First-principles data

PbI2 (P-3m1) by PBE → cell volume 148.4 Å³, number of formula units Z 1, volume per atom 49.45 Å³